Calculated properties

According to r2SCAN, Rb3Cu2F7 (No. 139) has an energy above hull (E_hull) of 30 meV per atom, a cohesive energy of 3.80 eV per atom, a DOS(EF) of 0.16 per eV per atom, a γ_band of 4.4 mJ/(mol K²) and a calculated density of 4.66 g/cm³.
According to r2SCAN+rVV10, YAgUS4 (No. 74) has an energy above hull (E_hull) of 37 meV per atom, a cohesive energy of 5.32 eV per atom, a DOS(EF) of 0.09 per eV per atom, a γ_band of 1.47 mJ/(mol K²), a calculated density of 5.30 g/cm³ and an energy of formation including the spin-orbit interaction of -1.632 eV per atom.
According to r2SCAN, VCrPd14 (No. 123) has an energy above hull (E_hull) of 11 meV per atom, a cohesive energy of 4.23 eV per atom, a DOS(EF) of 1.23 per eV per atom, a γ_band of 46.4 mJ/(mol K²) and a calculated density of 11.22 g/cm³.
According to r2SCAN+U, Bi4Co6O19 (No. 146) has an energy above hull (E_hull) of 135 meV per atom, a DOS(EF) of 0.21 per eV per atom, a γ_band of 13.9 mJ/(mol K²), a calculated density of 7.92 g/cm³ and an energy of formation including the spin-orbit interaction of -0.921 eV per atom.